Simulation summary

With r²SCAN, we obtain for orthorhombic ScTi₂N₃ (Immm, no. 71) a r2SCAN resistivity of a square wire of width 8 nm at room temperature, including any spin-orbit correction of 25.3 micro-ohm cm, an electron Drude lifetime τD at room temperature from r2SCAN, with spin–orbit correction if any of 6.9 fs, a phonon-limited resistivity at 77 K from the Ziman formula (r2SCAN, including any spin-orbit correction) of 1.28 micro-ohm cm, an ωp (r2SCAN + SOC correction, if any) of 6.08 eV, a phonon-limited TCR at room temperature of 0.454 % per K and a resistivity along the most resistive direction divided by that along the least resistive (r²SCAN, any spin-orbit correction included) of 1.30.
With r²SCAN, we obtain for orthorhombic MgRhAl₄ (Pmma, no. 51) (spin-orbit: if heavy) a r2SCAN resistivity of a square wire of width 8 nm at room temperature, including any spin-orbit correction of 23.3 micro-ohm cm.
Calculations on hexagonal C40 titanium disilicide with r²SCAN yield a r2SCAN resistivity of a square wire of width 8 nm at room temperature, including any spin-orbit correction of 23.7 micro-ohm cm, an electron Drude lifetime τD at room temperature from r2SCAN, with spin–orbit correction if any of 14.1 fs, a ρph(77 K) from Ziman's resistivity formula of 0.87 micro-ohm cm, an ωp (r2SCAN + SOC correction, if any) of 5.04 eV, a temperature coefficient of the phonon-limited resistivity at room temperature (r2SCAN, with any spin-orbit correction) of 0.424 % per K and a resistivity along the most resistive direction divided by that along the least resistive (r²SCAN, any spin-orbit correction included) of 1.41.